Within r²SCAN, ordered Ta0.25Nb0.75Mo (space group Pmmm) (ε_[010] = +0.8%, uniaxial) is found to have a longest Mo bond length in the first coordination shell of 2.800 angstrom and a mean transverse normal strain of -0.277 %.